According to r2SCAN+SOC, AgSc₅S₈ in F-43m has a unit-cell volume (56 atoms) of 1235 Å³. According to DFT (r2SCAN), BaSiAs₂O₈ in C2/m has a unit-cell volume of 321.4 Å³ and a number of formula units Z of 2.